Calculations on Mg3CdCu4O8 (Pm) with DFT-PBEsol yield a unit cell volume of 191.4 Å³ and a number of formula units Z of 1.

With DFT-r2SCAN, we obtain for Cd4SeS3 (P-43m) a conventional cell volume of 209.7 Å³ and a number of atoms in the cell of 8.